First-principles data

CuSe₂O₅ (copper diselenite) in #15; r²SCAN+rVV10 shifted to the HSE06 gap; refractive index n (λ → ∞) 1.96; ion-clamped dielectric constant 3.86; index of refraction at 589 nm 2.02; birefringence in the long-wavelength limit 0.085; double refraction for 589 nm light 0.103; constringence 23
C₄H₇NO₆ in #14; r²SCAN+rVV10; electron band mass 6.40 m0
Rb₆BaSnNb₆O₂₁ in #146; PBEsol; algebraically smallest principal piezoelectric strain constant under a polar-axis field 7.8 pC/N; maximum thickness-shear electromechanical coupling coefficient k² 81.2 %; largest transverse piezoelectric stress coefficient e31,f of a film clamped in plane 13.54 C m⁻²; maximum energy harvesting figure of merit e31,f²/ε 104.6 GPa
BaMgPH in #186, biaxially strained by -3% in the (0001) plane; PBEsol; static dielectric constant ε0 13
hardystonite (Ca₂ZnSi₂O₇), holes in the valence band; HSE06+SOC; peak relaxation-time-normalized power factor at room temperature 8.3 ×10¹⁰ W/(m K² s); peak relaxation-time-normalized power factor at 600 K 17 ×10¹⁰ W/(m K² s); peak relaxation-time-normalized power factor at 900 K 21 ×10¹⁰ W/(m K² s)
La₂Cu₃Ga₄Al in #115; r2SCAN; imaginary part of the dielectric constant due to interband transitions at 0.5 eV 62; imaginary part of the dielectric constant due to interband transitions at 0.75 eV 34; imaginary part of the dielectric constant due to interband transitions at 1 eV 25; imaginary part of the dielectric constant due to interband transitions at 1.25 eV 20; imaginary part of the dielectric constant due to interband transitions at 1.5 eV 18; imaginary part of the dielectric constant due to interband transitions at 2 eV 18
Ti₂Si₂O₇ in #14; r²SCAN+U; enthalpy of formation -3.2 eV per atom
Ni2V3W(PO4)6 in P1; HSE06; maximum absolute site-projected moment within Ni spheres 1.78 Bohr magnetons; maximum absolute site-projected moment within V spheres 1.52 Bohr magnetons; maximum absolute site-projected moment within W spheres 0.43 Bohr magnetons